Simulation summary

r2SCAN+rVV10 predicts that CdCa3Se3S in Pm-3m, No. 221 has a total magnetic moment of 0.00 μB per formula unit.
r2SCAN+rVV10 predicts that SbTe2 in C2/m has a total magnetic moment of 0.00 μB per formula unit.
DFT (r2SCAN) gives SrTl2O4 in Pnma, No. 62 a total magnetic moment of 0.00 μB per formula unit.
LDA+U+SOC predicts that GaRhGd in P-62m, No. 189 (remark: another spin order may be lower) has a total magnetic moment of 7.13 μB per formula unit.
SCAN predicts that Bi2Sr4O in I4/mmm, No. 139 has a total magnetic moment of 0.00 μB per formula unit.
DFT (r2SCAN) gives Eu2ZnGa in Fm-3m a total magnetic moment of 0.00 μB per formula unit.
AM05 gives spinel CuRh2S4 in Fd-3m a total magnetic moment of 0.00 μB per formula unit.
DFT (r2SCAN) gives RbPd2P2 in P4/mmm a total magnetic moment of 0.00 μB per formula unit.
r2SCAN+rVV10 gives HgBe3Te4 in I-42m a total magnetic moment of 0.00 μB per formula unit.
DFT (r2SCAN) gives CuSr2F8 in C2/m, No. 12 a total magnetic moment of 1.00 μB per formula unit.
DFT-PBEsol gives Co3Pd in P-6m2 a total magnetic moment of 5.38 μB per formula unit.
DFT (r2SCAN) predicts that K3CsBr4 in P-6m2, No. 187 has a total magnetic moment of 0.00 μB per formula unit.